Formula; Space group; Case; Method; Result
nabimusaite (KCa12Si4O18(SO4)2F); -; temp. 300 K; DFT-r2SCAN; "lattice thermal conductivity (kL) 1.8 W/mK; κL (isotopically pure) 1.8 W/mK; κL at 100 nm grain size 1.6 W/mK; phononic thermal diffusivity 0.81 mm²/s; CV/V 2.26 MJ/(m³ K); heat-capacity-weighted anharmonic linewidth (% of frequency) 4.3"
Na2ThP2; P-3m1; -; PET-OMat-S+D3(BJ) (machine-learned potential); compression modulus 55 GPa